First-principles data

Q: What does GFN1-xTB (tight binding) give for chalcopyrite AlAs2Ga?
A: The energy relative to the P-4m2 structure is -1.88 meV/atom.